Calculated properties

Within r2SCAN+rVV10, Ca2Cl8Zr in P2_1/c is found to have a density of 2.71 g/cm³, an energy above competing phases of 40 meV/atom and a cohesive energy of 4.37 eV/atom. Within PBE, F4FeK in Pm is found to have a density of 3.00 g/cm³, an energy above competing phases of 54 meV/atom and a cohesive energy of 4.15 eV/atom.